According to r2SCAN, tetragonal CoZrGe₂ (P4/nmm, no. 129) has a volume of the conventional unit cell (Z = 2) of 127.9 Å³.

According to GFN1-xTB (tight binding), trigonal Ga₄PAs₂Sb (P3m1, no. 156) has a volume of the conventional unit cell of 198.4 Å³ and a number of formula units Z of 1.

According to r²SCAN+D3(BJ), monoclinic PtSn₂HfS₈ (P2/m, no. 10) has a volume of the conventional unit cell (12 atoms) of 265.2 Å³.

According to PET-MAD-S 1.6+D3(BJ) (machine-learned potential), orthorhombic RuAsP (Pmn2₁, no. 31) has a volume of the conventional unit cell (6 atoms) of 92.91 Å³.

At the HSE06 level, monoclinic Pd₃Ag₅Pt₂Nb₂ (Cm, no. 8) shows a volume of the conventional unit cell of 391.0 Å³, a number of formula units Z of 2 and a volume per atom of 16.29 Å³.

At the PBEsol level, tetragonal HgHf (P4/mmm, no. 123) shows a volume of the conventional unit cell (Z = 1) of 40.14 Å³.

At the r2SCAN level, tetragonal PdRuTi₂ (P4/mmm, no. 123) shows a volume of the conventional unit cell of 59.96 Å³ and a number of formula units Z of 1.

At the r²SCAN+rVV10 level, monoclinic In₄Mg₃Se₉ (C2, no. 5) shows a volume of the conventional unit cell of 893.8 Å³ and a number of formula units Z of 2.

At the PBEsol level, monoclinic Hg₂Au₃ (C2/m, no. 12) shows a volume of the conventional unit cell of 184.7 Å³ and a number of atoms in the cell of 10.

According to PBE, tetragonal Zn₅Ti₃ (P4/mmm, no. 123) has a volume of the conventional unit cell (8 atoms) of 120.4 Å³.

According to PBE+D3(BJ), ZrTiSe4 (P2/m) has a volume of the conventional unit cell of 133.5 Å³ and a number of formula units Z of 1.

According to r2SCAN, cubic NiSr₂Ba₆ (Fm-3m, no. 225) has a volume of the conventional unit cell of 2067 Å³ and a number of formula units Z of 4.

According to HSE06, monoclinic NaYGe₂S₄ (P2/m, no. 10) has a volume of the conventional unit cell of 168.8 Å³ and a number of formula units Z of 1.

According to PBEsol, tetragonal SnScSe₂I (I-4m2, no. 119) has a volume of the conventional unit cell of 324.3 Å³ and a number of formula units Z of 2.

According to SevenNet-l3i5+D3(BJ) (machine-learned potential), tetragonal TiSnO₃ has a volume of the conventional unit cell (Z = 1) of 66.60 Å³.

At the HSE06 level, tetragonal AlWGe (I4mm, no. 107) shows a volume of the conventional unit cell of 89.59 Å³ and a number of formula units Z of 2.